First-principles data

crystal & symmetry & case & method & remark & result \\
\hline
O$_{2}$RbSc & P6$_{3}$/mmc, #194 & - & r2SCAN meta-GGA & - & shear modulus 63 GPa; E 158 GPa \\
LaIr4Zn & P-6m2 & - & r2SCAN meta-GGA & - & V$_{zz}$ at the La nucleus 5.69 ×10²¹ V/m²; EFG asymmetry (La) 0.00; modulus of the lanthanum nuclear quadrupole coupling e²Qq/h 28.4 MHz; maximum lanthanum nuclear quadrupole resonance (NQR) frequency 6.08 MHz; V$_{zz}$ at the Zn nucleus -10.3 ×10²¹ V/m²; EFG asymmetry (Zn) 0.00 \\
AcNiO$_{6}$Os & P312, #149 & - & r2SCAN+U & - & ΔE$_{f}$ -1.9 eV atom⁻¹ \\
Mn$_{6}$Si$_{5}$ & Ibam, #72 & - & r2SCAN meta-GGA & - & B$_{0}$ 157 GPa \\
Br$_{4}$CaCl$_{2}$Li$_{2}$Mg & P1, #1 & - & GGA-PBEsol & - & reciprocal of the direction-averaged inverse hole effective mass 1.676 m₀; Voigt–Reuss–Hill shear modulus 13.24 GPa; Young's modulus (Voigt–Reuss–Hill average) 34.35 GPa; highest Gamma-point phonon wavenumber of the calculated cell 295.3 cm^-1; alloy formation enthalpy from the R3 parent compounds Li$_{2}$CaMgCl$_{6}$ and Li$_{2}$CaMgBr$_{6}$ 4.968 meV/atom; Poisson's ratio (Voigt–Reuss–Hill average) 0.297 \\
Rh$_{12}$ScZr$_{3}$ & P4/mmm, #123 & - & r2SCAN meta-GGA & - & C11 325 GPa; C12 172 GPa; C13 172 GPa; C33 323 GPa; C44 145 GPa; C66 145 GPa \\
S$_{3}$Se$_{2}$TeZr$_{3}$ & Cm, #8 & (001)-plane biaxial strain: -4.5% & BEEF-vdW & - & theoretical E$_{gap}$ 0.0 eV \\
AgCu2SiS4 & I-42m & - & GGA-PBEsol & - & lowest zone-centre optic mode frequency (negative when imaginary) 57.14 cm^-1; phonon-induced electrical resistivity parallel to the basal plane at room temperature 72.37 μΩ-cm; phonon-limited electrical resistivity ρ$_{c}$ at room temperature 93.94 μΩ-cm; electron-phonon coupling constant λ 0.427; electron MFP at room temperature 3.143 nm \\
AlMn$_{6}$V$_{5}$ & Immm, #71 & - & r2SCAN meta-GGA & - & magnetization M 0.3 μ_B/atom \\
Cu$_{4}$Fr$_{3}$Rb & Pmmm, #47 & (001)-plane biaxial strain: -0.5% & PET-MAD-S 1.6 (machine-learned potential) & - & volume 40 Å3/atom \\
IrPt$_{4}$ & R$\bar{3}$m, #166 & - & r2SCAN meta-GGA & - & number of electrons in occupied 5d states per Ir atom 7.8; band center ε_5d − E$_{F}$ of occupied Ir states -3.62 eV; number of electrons in occupied 5d states per Pt atom 8.9; band center ε_5d − E$_{F}$ of occupied Pt states -3.58 eV \\
NiBr2 & R-3m & - & r2SCAN+U+rVV10 & - & number of electrons in occupied 3d states per Ni atom 8.3; DOS-weighted average of E − E$_{VBM}$ over occupied Ni 3d states -3.42 eV; number of electrons in occupied 4p states per Br atom 5.5; DOS-weighted average of E − E$_{VBM}$ over occupied Br 4p states -2.17 eV \\
UGa3 & Pm-3m & - & r2SCAN meta-GGA & - & imaginary part of the interband dielectric function at 0.5 eV 18; imaginary part of the interband dielectric function at 0.75 eV 24; imaginary part of the interband dielectric function at 1 eV 36; imaginary part of the interband dielectric function at 1.25 eV 34; imaginary part of the interband dielectric function at 1.5 eV 29; imaginary part of the interband dielectric function at 2 eV 32 \\
Ge3Sn5 & Fmm2 & - & GGA-PBEsol & - & D(E) averaged from about 0.2 eV below to about 0.2 eV above E$_{F}$ 0.082 states/eV per atom \\
Zr6Al7 & R-3m & - & r2SCAN meta-GGA & - & unscreened Drude ħω_p 2.28 eV; lowest bare plasma energy over all polarisations 2.13 eV; lowest plasmon energy ħω_pl 16.39 eV; −ε$_{1}$/ε$_{2}$ at 633 nm 0.08; solar absorptivity of the opaque material 41 %; visible light transmittance of a 10 nm film 20 % \\
AlCa$_{2}$Ga$_{3}$Ir$_{4}$ & P$\bar{4}$m2, #115 & Zn$_{\mathrm{Ga}}$ (4-fold site), substitution level 1/12 & GAM & doubtful: it includes the strain energy of another functional's geometry & ΔE$_{sub}$ 0.9 eV \\
Ca$_{2}$FeMo$_{3}$O$_{12}$ & C2/c, #15 & - & r2SCAN+U & - & volume 12 Å3/atom \\
Cl$_{6}$KTiTl$_{2}$ & P$\bar{1}$, #2 & - & HSE06 hybrid DFT & - & theoretical E$_{gap}$ 2.6 eV \\
BaMo$_{3}$O$_{10}$ & P2$_{1}$/c, #14 & Mn$_{\mathrm{Mo}}$, 4e Wyckoff site, (x, y, z) = (0.35, 0.63, 0.41) & DD-RSH-CAM & further charges may be stable & (+/0) CTL above the VBM 0.26 eV; (+/0) CTL below the CBM 4.69 eV; (0/−) CTL above the VBM 1.74 eV; (0/−) CTL below the CBM 3.21 eV; (−/2−) CTL above the VBM 3.07 eV; (−/2−) CTL below the CBM 1.88 eV \\
N$_{2}$SeTi$_{2}$ & P6$_{3}$/mmc, #194 & using the Hf$_{2}$N$_{2}$Se cell parameters & r2SCAN meta-GGA & - & second-order elastic constant C$_{33}$ 107.4 GPa; second-order elastic constant C$_{44}$ 24.91 GPa; Poisson's ratio (Voigt–Reuss–Hill average) 0.298; longitudinal sound velocity v$_{l}$ (polycrystalline) 4.927 km s⁻¹; polycrystalline transverse sound velocity 2.643 km s⁻¹; θ$_{D}$ from elastic constants 357.7 K \\
C1 Er2 N2 O2 & P-3m1 & for T = 300 K & r2SCAN meta-GGA & - & frequency at which the normalised accumulated lattice thermal conductivity for 100 nm crystallites reaches 50% 91 cm^-1; frequency at which the normalised accumulated lattice thermal conductivity for 100 nm crystallites reaches 90% 186 cm^-1 \\
SrIr2P2 & P3221 & - & r2SCAN meta-GGA & - & mean Bader basin volume V$_{Bader}$ of Sr 17.5 Å^3; mean Bader basin volume V$_{Bader}$ of Ir 21.4 Å^3; mean Bader basin volume V$_{Bader}$ of P 16.4 Å^3 \\
Ba$_{3}$Bi$_{2}$O$_{9}$Sr & P$\bar{3}$m1, #164 & - & r2SCAN with spin–orbit coupling & The undoped crystal's own electrons and holes change the coefficient by 10 μV/K or more up to 10¹⁸ per cm³ at 600 K and up to 10²⁰ at 900 K, and the second set's often at heavier doping and lower temperature too. Those values, of which some even have their sign reversed, hang on the gap, and on giving electrons and holes the same relaxation time. r2SCAN usually makes a gap too narrow & Seebeck tensor component S$_{aa}$ at 600 K without doping -429 μV/K; Seebeck tensor component S$_{aa}$ at 900 K without doping -291 μV/K; undoped c-axis Seebeck coefficient at 600 K -418 μV/K; undoped c-axis Seebeck coefficient at 900 K -274 μV/K \\
KO$_{12}$P$_{3}$U$_{2}$ & R$\bar{3}$c, #167 & - & r2SCAN+U & - & ΔE$_{f}$ -3.0 eV atom⁻¹ \\